First-principles data

We ran r²SCAN on La6CoRu in R-3 and found that its total spin moment is 0.00 μB per formula unit.
We ran r²SCAN on AgBaMoP3 in Pc, No. 7 and found that its net magnetic moment is 0.00 μB per formula unit.